Calculated properties

Q: What does r2SCAN+rVV10 give for Ba3SiN3 (Cmce)?
A: The average QTAIM atomic volume of Ba is 39.1 Å³, the average QTAIM atomic volume of Si is 3.4 Å³ and the average QTAIM atomic volume of N is 19.4 Å³.